At the r²SCAN+rVV10 level, Ba4AgTlI2 (space group P2/m) shows a saturation magnetisation μ_0M_s of 0.021 T and a spin polarization at EF of 44 %.